According to r2SCAN+rVV10, GaAlSb2 (No. 160) has a lattice thermal conductivity in its best direction at 300 K by the Boltzmann equation in r2SCAN of 41.18 W/(m K) and a rise in the lattice thermal conductivity in r2SCAN with dispersion forces at 300 K with one isotope of each element of 2.18 %. At the r2SCAN meta-GGA level, Li3Nd2(BO3)3 (P21/c) shows an elastic constant (C44) of 44.8 GPa, an elastic constant (C55) of 39.5 GPa, an elastic constant (C66) of 54.0 GPa, an elastic constant (C15) of -1.1 GPa, an elastic constant (C25) of -3.0 GPa and an elastic constant (C35) of -0.5 GPa.